Simulation summary

formula; symmetry; theory; result
YNbNi2Sn2; R3m; GW (G₀W₀@PBE); calculated minimum direct band gap 1.167 eV
monoclinic CsPbAsO4; P21/m, #11; r²SCAN shifted to the HSE06 gap; "absorption threshold for vertical transitions at α = 1 μm⁻¹ 4.78 eV; calculated optical absorption onset relative to E_g 0.05 eV; absorption threshold for vertical transitions at α = 10 μm⁻¹ 5.31 eV; direct absorption coefficient at 589 nm 0.00 per μm; ideal PCE at 0.5 μm absorber thickness (direct transitions only) 0.0 %"